DFT results

L21 SnTiPd₂ by r²SCAN+rVV10 => net moment 0.00 μB/atom
In₂Ba₃As₄ [C2/c, monoclinic] by r²SCAN+rVV10 => density-of-states mass of the electrons 0.35 mₑ, electron mass in the lightest direction 0.17 mₑ, electron mass in the heaviest direction 1.49 mₑ, electrons' distance to the next band at their edge 0.24 eV, density-of-states mass of the holes 0.57 mₑ, hole mass in the lightest direction 0.22 mₑ